{"compound": "strontium lead antimonide (SrPb2Sb2)", "space_group": "R-3m", "method": "r2SCAN+rVV10", "elastic constant (C11) [GPa]": 75.2, "elastic constant (C12) [GPa]": 21.0, "elastic constant (C13) [GPa]": 22.7, "elastic constant (C33) [GPa]": 39.3, "elastic constant (C44) [GPa]": 25.7, "elastic constant (C14) [GPa]": -12.6}
{"compound": "technetium nitride (Tc7N)", "space_group": "R-3", "method": "PBEsol with the coupling to phonons", "Sommerfeld coefficient γ [mJ/(mol K²)]": 28.84}
{"compound": "InAs(111)A [F-43m] on a Ge2Sb2Te5(0001) [P-3m1] substrate", "method": "r2SCAN+rVV10 with HSE06 band edges", "valence offset (film less substrate) [eV]": 0.30, "conduction offset (film less substrate) [eV]": 0.26}
{"compound": "ordered Ga0.5Al0.5P", "space_group": "I-42d", "system": "phosphorus antisite on the gallium site, in the growth that favours it most", "method": "r2SCAN with HSE06 band edges", "formation energy with Fermi level at valence band top (charge +2) [eV]": -0.52, "formation energy with Fermi level at valence band top (charge +1) [eV]": 0.52, "formation energy with Fermi level at valence band top (charge 0) [eV]": 2.00, "formation energy with Fermi level at valence band top (charge -1) [eV]": 4.03, "formation energy with Fermi level at valence band top (charge -2) [eV]": 6.58}
{"compound": "CuAl2AsSe2", "space_group": "I-4m2", "method": "HSE06 with spin–orbit coupling", "undoped carriers of each sign (900 K) [per cm³]": 7.2e+14}
{"compound": "NiSi(011) covered by Fe(110)", "method": "r2SCAN+rVV10", "remark": "this method failed its lab check", "work of separation [J/m²]": 3.57, "work of adhesion (at most twice the metal's surface energy) [J/m²]": 3.57, "contact angle [degrees]": 75}
{"compound": "zinc orthosilicate", "space_group": "Fd-3m", "method": "r2SCAN", "bulk modulus [GPa]": 211}
{"compound": "Ba2Hf7O16", "space_group": "R-3", "method": "r2SCAN", "mean phonon frequency (Ba) [cm-1]": 128, "mean phonon frequency (Hf) [cm-1]": 159, "mean phonon frequency (O) [cm-1]": 440}
{"compound": "BaAlO(BO3)", "space_group": "Cccm", "method": "HSE06", "calculated least direct gap [eV]": 6.32, "calculated band gap with spin-orbit coupling [eV]": 6.29}
{"compound": "cesium thallium neptunium selenide (CsTlNpSe3)", "space_group": "P2_1/m", "method": "r2SCAN+rVV10", "energy above hull [meV/atom]": 0.0, "cohesive energy [eV/atom]": 4.04, "density [g/cm³]": 6.80, "formation energy with spin-orbit coupling [eV/atom]": -1.324}
{"compound": "Cu5SnAs", "space_group": "P4/mmm", "system": "Ge substituting for As, 1 in 4", "method": "r2SCAN", "substitution energy [eV]": 0.21}
{"compound": "rubidium plutonium hafnium telluride (Rb2PuHfTe4)", "space_group": "P2/m", "method": "r2SCAN+rVV10", "plasma frequency [eV]": 1.48, "rms Fermi velocity [×10⁵ m/s]": 2.46, "resistivity times mean free path [×10⁻¹⁶ Ω m²]": 63.1, "lowest plasma frequency [eV]": 0.12, "highest plasma frequency [eV]": 1.98, "resistivity times mean free path along best axis [×10⁻¹⁶ Ω m²]": 37.5}